Calculated properties

According to r²SCAN with spin–orbit coupling, Ba3BiSb in P21/c has a valence spin splitting of 0.00 meV, a valence spin splitting coefficient α of 0.00 eV Å, a conduction spin splitting of 0.00 meV and a conduction spin splitting coefficient α of 0.00 eV Å.

At the HSE06 with spin–orbit coupling level, holes in YPS (Y2Si2O7) in P21/m (remark: The holes are so heavy that they may hop rather than move in bands, which the calculation assumes) shows a highest power factor over relaxation time (300 K) of 9.7 ×10¹⁰ W/(m K² s), a highest power factor over relaxation time (600 K) of 14 ×10¹⁰ W/(m K² s) and a highest power factor over relaxation time (900 K) of 16 ×10¹⁰ W/(m K² s).

According to r²SCAN, DyWC2 in Pnma has a plasma frequency of 3.25 eV, a rms Fermi velocity of 4.39 ×10⁵ m/s, a resistivity times mean free path of 21.9 ×10⁻¹⁶ Ω m², a lowest plasma frequency of 2.49 eV, a highest plasma frequency of 3.81 eV and a resistivity times mean free path along best axis of 17.2 ×10⁻¹⁶ Ω m².

At the r²SCAN+U level, CaEu(CN2)Cl2 in Cm shows a Curie temperature of 5.3 K, a spin wave stiffness of 1.5 meV Å² and an exchange stiffness of 0.03 pJ/m.